Calculated properties

r2SCAN with HSE06's shift run on amorphous Ge35Sb7Se58 (remark: a learned potential made the glass) finished: refractive index at a wavelength of 1550 nm = 3.015
r2SCAN with HSE06's shift run on amorphous InAsS (atomic ratio In:As:S = 18:44:38) (remark: a learned potential made the glass) finished: refractive index at a wavelength of 1550 nm = 3.044
r2SCAN with HSE06's shift run on amorphous SbTeSe (atomic ratio Sb:Te:Se = 59:14:27) (remark: a learned potential made the glass) finished: refractive index at a wavelength of 1550 nm = 5.182
r2SCAN with HSE06's shift run on amorphous GeSbSe (atomic ratio Ge:Sb:Se = 29:38:33) (remark: a learned potential made the glass) finished: refractive index at a wavelength of 1550 nm = 4.534